DFT results

Within GFN1-xTB (tight binding), NbTi₅C₆ (P-3m1) (-1.5% uniaxial strain along [0001]) (remark: without LO-TO splitting) is found to have a highest-frequency Γ mode without LO–TO splitting of 637 cm-1.
BaRhAsF (P4/nmm) was studied in r²SCAN, where its bulk elastic modulus equals 72 GPa.
Within r²SCAN, SrBiSbO6 (P-31c) is found to have a modulus of rigidity of 43.4 GPa, a Young's modulus of elasticity of 112 GPa, a Poisson coefficient of 0.30, a D_calc of 6.21 g/cm^3, an incompressibility K of 81.1 GPa and a universal anisotropy of 0.98.
TiV₂Cr (Fm-3m) was studied in r²SCAN, where its volume equals 13.4 Å^3/atom.
Within r²SCAN, Sc₂NiS (Cmcm) is found to have a bulk elastic modulus of 104 GPa.
MgCd₂Y₃Au₂Ag (Amm2) (Amm2 order with 67% unlike pairs) was studied in PBEsol, where its volume equals 22.0 Å^3/atom.
Within r²SCAN + spin-orbit coupling, Cu₄In₃AlSe₈ (P1) (remark: The undoped crystal's own electrons and holes change the coefficient by 10 μV/K or more up to 10¹⁹ per cm³ at 600 K and up to 10²⁰ at 900 K, and the second set's often at heavier doping and lower temperature too. Those values, of which some even have their sign reversed, hang on the gap, and on giving electrons and holes the same relaxation time. r2SCAN usually makes a gap too narrow. HSE06 gives these bands a gap of 1.01 eV) is found to have a smallest principal value of intrinsic σ/τ at 300 K of 0.0046 ×10¹⁸ per Ω m s, a smallest principal value of intrinsic σ/τ at 600 K of 0.23 ×10¹⁸ per Ω m s and a smallest principal value of intrinsic σ/τ at 900 K of 0.98 ×10¹⁸ per Ω m s.
Holes in the valence band of ScIrGe (Pnma) was studied in HSE06 + spin-orbit coupling, where its Seebeck coefficient S at T = 900 K and doping concentration 1e+18 cm⁻³ equals 16 uV/K, its Seebeck coefficient S at T = 900 K and doping concentration 1e+19 cm⁻³ equals 18 uV/K, its Seebeck coefficient S at T = 900 K and doping concentration 1e+20 cm⁻³ equals 32 uV/K and its Seebeck coefficient S at T = 900 K and doping concentration 1e+21 cm⁻³ equals 75 uV/K.
Nb substituting for Ta in HfTaSnSe6 (P3m1) (1 in 4) was studied in LDA, where its density of states N(E) averaged over approximately EF ± 0.4 eV equals 0.276 states/eV per atom.
Tl₃SbO₇ (Cmcm) was studied in r²SCAN, where its resistivity–mean free path product along the worst axis equals 648 ×10⁻¹⁶ Ω m².
Within r²SCAN, a (001)-oriented surface of Fe₅Ga₂B₂ (Cmce) (terminated by 2 Fe over B) is found to have a direction-averaged surface stress (tensile positive) of 0.8 N/m.
Within r²SCAN, SrAgCuSe₂ (C2/m) is found to have an effective mass of electrons of 0.18 m₀.
Within r²SCAN+rVV10 shifted to the HSE06 gap, KF·2H2O (Pmc21) is found to have a direct absorption onset at α = 1 μm⁻¹ of 7.62 eV, a computed onset energy in excess of the band gap Eg of 0.35 eV, a direct absorption onset at α = 10 μm⁻¹ of 8.81 eV, an α at 589 nm (direct transitions only) of 0.00 per μm and a limiting efficiency of a 0.5-micrometre-thick solar cell based on the direct absorption spectrum of 0.0 %.
Antimony substituting for tin in stannite Cu₂ZnSnSe₄ was studied in r²SCAN with HSE06 band edges, where its ZPL energy for hole capture by the 0 charge state equals 0.41 eV, its relaxation energy for hole capture in charge state 0 equals 0.17 eV, its mean phonon energy ħω for hole capture at q = 0 equals 19 meV, its lower bound on the HR factor for hole capture at charge 0 equals 8.5, its classical energy barrier for hole capture by multiphonon emission at charge 0 equals 0.09 eV and its free-to-bound emission peak (radiative hole capture, initial q = 0) equals 0.25 eV.
ordered Ta₁.₅Nb₀.₅Fe (P4/mmm) was studied in r²SCAN, where its CIE L* equals 79, its a* equals 3, its colour coordinate b* equals 1 and its CIE 1976 a,b chroma equals 3.
MgAu₆Sn (P4/mmm) was studied in r²SCAN, where its modulus of rigidity equals 9.6 GPa, its Young's modulus of elasticity equals 28.0 GPa, its Poisson coefficient equals 0.46, its D_calc equals 15.1 g/cm^3, its incompressibility K equals 115 GPa and its universal anisotropy equals 1.5.